SbBr₄ (P4̄3m), element: Sb by r²SCAN => avg. screening shift (Sb 3d5/2) -0.09 eV